Computed values

formula; symmetry; method; N(EF) [per eV per atom]
V5Cr4Co; P4/mmm; r²SCAN; 0.81